First-principles data

When orthorhombic ZnRbCl₃ (Cmc2₁, orthorhombic) is calculated with G₀W₀@r2SCAN, before the exciton, the one-shot GW bandgap before subtracting the exciton binding energy is 7.44 eV.